Formula & Space group & Functional & E_hull [meV atom⁻¹] & Cohesive energy per atom [eV/atom] & DOS at E_F [per eV per atom] & γ_band [mJ/(mol K²)] & Volumetric mass density [g/cc] & ΔH_f (incl. SOC) [eV/atom] \\
\hline
cesium zinc antimonide (CsZn4Sb3) & P4/mmm & r2SCAN+rVV10 & 8 & 2.21 & 0.13 & 2.48 & 5.79 & -0.229 \\
Hf2W3Si4 & P21/c & r2SCAN meta-GGA & 37 & 6.65 & 0.51 & 10.80 & 12.25 & -0.489 \\
hafnium molybdenum boride (HfMoB2) & Amm2 & r2SCAN meta-GGA & 42 & 6.86 & 0.12 & 1.16 & 10.78 & -0.770 \\
AuHfN & R-3m & r2SCAN meta-GGA & 57 & 6.08 & 0.011 & 0.09 & 13.2 & -1.207 \\